DFT-r2SCAN gives hexagonal Y(OH)3 in P63/m a largest phonon frequency in the Brillouin zone of 3804 cm-1, an ω_LO,max at Γ of 3804 cm-1, a phonon band centre of 887 cm-1, a Θ_D from the first moment of the phonon DOS of 1701 K, a largest phonon DOS gap of 2948 cm-1 and an energy of zero-point lattice vibrations of 164.9 meV per atom.
r2SCAN+rVV10 predicts that BaInGeF in P4/nmm (at 300 K) (remark: metallic, and in good metals electrons carry most of the heat; the lattice part leaves out scattering by electrons, so may be too high) has a phonon thermal conductivity in the a direction inside one 100 nm grain of 2.7 W/(m·K), a grain-interior phonon thermal conductivity parallel to b at 100 nm grain size of 2.7 W/(m·K) and an intragrain lattice thermal conductivity along c for a grain size of 100 nm of 1.4 W/(m·K).
DFT-r2SCAN predicts that a largely disordered Sc₃Ru/amorphous HfO₂ stack, with 7 O/nm² at the interface (remark: a learned potential made the glass; this method failed its lab check) has an effective work function of 3.294 eV.
DFT-r2SCAN predicts that CuAuAl₄ in P4/mmm has a DOS(E_F) of 0.27 per eV per atom.
DFT-r2SCAN predicts that a (11-20)-oriented Ba₂AuO₂I surface in R-3m (10.8 Å film) has a surface IP of 3.90 eV.
r2SCAN+rVV10 predicts that Sr₂GaGeP in P2₁/m has a shear modulus μ of 23.6 GPa, a tensile modulus of 59.2 GPa, a Poisson ratio (ν) of 0.25, a ρ of 4.12 g/cm³, an inverse volume compressibility of 39.3 GPa and a universal anisotropy of 0.53.
r2SCAN + spin-orbit coupling gives electrons in CaY2F8 in Fmm2 an absolute Seebeck coefficient S(T = 300 K) at doping level N = 1e+18 cm⁻³ of -435 μV K⁻¹, an absolute Seebeck coefficient S(T = 300 K) at doping level N = 1e+19 cm⁻³ of -242 μV K⁻¹, an absolute Seebeck coefficient S(T = 300 K) at doping level N = 1e+20 cm⁻³ of -86 μV K⁻¹ and an absolute Seebeck coefficient S(T = 300 K) at doping level N = 1e+21 cm⁻³ of -24 μV K⁻¹.
DFT-r2SCAN gives MoIr₂ in Immm a formation energy per atom of -0.24 eV/atom.
DFT-r2SCAN gives BaHSI in P6₃mc a Voigt–Reuss–Hill shear modulus of 6.85 GPa, a Hill Young's modulus E_H of 18.32 GPa, an elastic modulus C11 of 28.99 GPa, an elastic modulus C12 of 19.16 GPa and an elastic modulus C13 of 11.78 GPa.
DFT-r2SCAN predicts that YVB₄ in P6/mmm has a real part of the relative permittivity at 633 nm of 0.32 and an imaginary relative permittivity (2nk) at 633 nm of 24.
DFT-HSE06 gives CuScSe₂ in Pnma a calculated smallest direct gap of 1.91 eV and a calculated band gap including spin-orbit coupling of 1.63 eV.
HSE06 + spin-orbit coupling gives holes in Ba4Sn3O10 in I4/mmm an absolute Seebeck coefficient S(T = 600 K) at doping level N = 1e+18 cm⁻³ of 821 μV K⁻¹, an absolute Seebeck coefficient S(T = 600 K) at doping level N = 1e+19 cm⁻³ of 623 μV K⁻¹, an absolute Seebeck coefficient S(T = 600 K) at doping level N = 1e+20 cm⁻³ of 424 μV K⁻¹ and an absolute Seebeck coefficient S(T = 600 K) at doping level N = 1e+21 cm⁻³ of 226 μV K⁻¹.
DFT-r2SCAN gives La₄RuIr₂ in C2/m a maximum ρλ over the transport axes of 33.7 ×10⁻¹⁶ Ω m².
DFT-r2SCAN predicts that CuTaO₃ in Pnma (remark: has imaginary modes; without LO-TO splitting) has a highest-frequency Γ mode without LO–TO splitting of 855 cm-1.
r2SCAN+U+rVV10 predicts that KCrSn₂Br₈ in P-1 has a hole eff. mass (9° from c) of 1.4 m0, a hole effective mass at 15° from [110] of 3.5 m0 and a hole effective mass at 16° from [1−10] of 11 m0.
DFT-r2SCAN predicts that Sr2Ag2Sn in C2/c has a real part of the relative permittivity at 633 nm of -4.3 and an imaginary relative permittivity (2nk) at 633 nm of 18.
DFT-HSE06 gives Ag₂ZnNiF₆ in P-1 a high-frequency dielectric constant of 2.71, an index of refraction (n) of 1.64, a birefringence Δn of 0.010, a sub-gap reflectivity R of 0.059 and an electronic polarizability volume of 10.6 Å³ per formula unit.
r2SCAN+rVV10 predicts that GaRhSe3 in Pnma has an average Ga Bader charge of 1.05 e, an average Rh Bader charge of 0.37 e and an average Se Bader charge of -0.47 e.
DFT-r2SCAN gives SrLaNi₈B₂ in P6/mmm a total magnetic moment per atom of 0.00 μB/atom.
r2SCAN+U predicts that a (0001)-oriented NiPtF₆ surface in R-3 (top layer half a plane of Ni, then 3 F, from the bulk band edges) has a surface electron affinity χ of 7.23 eV.
r2SCAN+rVV10 predicts that C₂H₁₀N₂O₁₂S₄Zn₃ in C2/c has a N RMS displacement per axis at 298 K of 0.136 Å, a H RMS displacement per axis at 298 K of 0.195 Å, a Zn RMS displacement per axis at 298 K of 0.129 Å, a C RMS displacement per axis at 298 K of 0.128 Å, a S RMS displacement per axis at 298 K of 0.121 Å and an O RMS displacement per axis at 298 K of 0.146 Å.
DFT-HSE06 gives BaHfAs₂O₈ in C2/m a ρ of 5.094 g/cm³, an average nearest-neighbor distance of 1.800 Å, a cell length a of 8.729 Å, a unit-cell edge length b of 5.563 Å, a c-axis length of 7.980 Å and an angle between the a and c axes of the conventional cell of 92.67 °.
DFT (LDA) predicts that Sc₄Au₂ZnAl in R-3m (remark: doubtful: it includes the strain energy of another functional's geometry) has a formation energy per atom of -0.61 eV/atom.
DFT-r2SCAN predicts that Mg₅ZnSn₄ in P4/mmm has a Zn 3d orbital occupancy per atom of 10, a mean energy of the filled zinc 3d states measured from the Fermi level of -7.53 eV, a Sn 5s orbital occupancy per atom of 1.8, a mean energy of the filled tin 5s states measured from the Fermi level of -7.18 eV, a Sn 5p orbital occupancy per atom of 3.4 and a mean energy of the filled tin 5p states measured from the Fermi level of -3.01 eV.
DFT-PBEsol predicts that Pd₅Sn in C2/m (remark: without LO-TO splitting) has a highest-frequency Γ mode without LO–TO splitting of 220 cm-1.
r2SCAN+rVV10 predicts that C2/m Ta2Te3(20-1) on P4/nmm BiOF(001) (remark: this method failed a lab check: work of separation) has a work of separation W_sep of 0.305 J/m².
r2SCAN+rVV10 predicts that P63/mmc Ti2AlN(0001) on Fm-3m Al(100), fit 4 has a work of separation W_sep of 4.06 J/m², a minimum interfacial distance of 2.71 Å and a work function difference (Ti₂AlN minus Al) of 0.553 eV.
DFT-r2SCAN gives Ti3S in I-4 an interband contribution to ε_2 at 0.5 eV of 71, an interband contribution to ε_2 at 0.75 eV of 51, an interband contribution to ε_2 at 1 eV of 39, an interband contribution to ε_2 at 1.25 eV of 37, an interband contribution to ε_2 at 1.5 eV of 32 and an interband contribution to ε_2 at 2 eV of 24.
DFT-HSE06 gives In₂AlP₂Sb in P3m1 (remark: without LO-TO splitting) a highest-frequency Γ mode without LO–TO splitting of 360 cm-1.
r2SCAN with HSE06's shift predicts that amorphous Ge₀.₁₂Si₀.₂₆Te₀.₀₉S₀.₅₃ (remark: a learned potential made the glass) has a n (λ = 1550 nm) of 2.194.
r2SCAN+rVV10 predicts that Rb₂NbI₂Cl₄ in Fmmm has a mean atomic volume of 32.7 Å^3/atom.
r2SCAN+rVV10 with HSE06 band edges predicts that YMg(111) on Nb₂O₅(100) (remark: this method failed a lab check: a barrier's change between two metals on one substrate) has a φ_Bn of 0.35 eV and a φ_Bp of 3.75 eV.